formula; symmetry; theory; result
LuN2OTa; #14; MACE-MPA-0 (machine-learned potential); lowest zone-centre optic mode frequency (negative when imaginary) 63.37 cm-1
S6Ta3Tc; #182; r2SCAN; "ρ 7.99 g/cm3; decomposition energy (negative if stable) -12 meV atom⁻¹; cohesion energy 5.95 eV per atom; DOS(E_F) 0.05 per eV per atom"